Simulation summary

CuSbCl (P3̄m1, trigonal) by r2SCAN+rVV10 → net moment 0.00 μB per formula unit
Li₅GeN₃ (Imm2, orthorhombic) by DFT-PBEsol → net moment 0.00 μB per formula unit
AgInW₂O₈ (P2/c, monoclinic) by DFT-r2SCAN → net moment 0.00 μB per formula unit
KFe₂VCl₈ (P1̄, triclinic) by r2SCAN+U+rVV10 → net moment 0.00 μB per formula unit
Na2NiF6 (P321) by r2SCAN+U → net moment 0.00 μB per formula unit
YTi6S13Cl (R3) by HSE06+D3 → net moment 0.00 μB per formula unit
Zr₂NbGe₂ (Immm, orthorhombic) by DFT-r2SCAN → net moment 0.00 μB per formula unit
Sr₂NiTeO₆ (P4/mcc, tetragonal) by DFT-PBE (remark: not the ground state) → net moment 1.46 μB per formula unit
TiFe₂Ni (F4̄3m, cubic) by DFT-r2SCAN → net moment 5.35 μB per formula unit
LaIrAs (I41md) by revTPSS → net moment 0.00 μB per formula unit
PbCr₂Sn₃O₈(PO₄)₄ (P1, triclinic) by r2SCAN+rVV10 → net moment 0.00 μB per formula unit
WCo₈ (I4/mmm, tetragonal) by DFT-r2SCAN → net moment 12.52 μB per formula unit
GeSiTe3 (P-31m) by r2SCAN+D4 → net moment 0.00 μB per formula unit
Cu₄HfO₄ (P4/mmm, tetragonal) by DFT-r2SCAN → net moment 0.00 μB per formula unit
ReAlSi (I4mm, tetragonal) by r2SCAN+rVV10 → net moment 0.00 μB per formula unit
Tc3Fe (P63/mmc) by DFT-r2SCAN → net moment 1.75 μB per formula unit
Al₃Ge₅Si₂As₂ (P4̄m2, tetragonal) by DFT-r2SCAN → net moment 0.00 μB per formula unit
YMg₁₄Zr (Pm, monoclinic) by DFT-r2SCAN → net moment 0.00 μB per formula unit
TiTa₂N₃ (P6̄2m, hexagonal) by DFT-PBEsol → net moment 0.00 μB per formula unit
TiVAl (P63/mmc) by DFT-r2SCAN → net moment 0.00 μB per formula unit
BaRuO₃ (P3, trigonal) by DFT-r2SCAN → net moment 0.00 μB per formula unit
VSn2TaTe8 (P2/m) by r2SCAN+D3(BJ) (remark: another spin order may be lower) → net moment 1.41 μB per formula unit
ZrScCo₄Al₂ (P4/mmm, tetragonal) by WC (remark: another spin order may be lower) → net moment 1.13 μB per formula unit
Sc₄Co₂RuSn (R3̄m, rhombohedral) by DFT-r2SCAN → net moment 0.00 μB per formula unit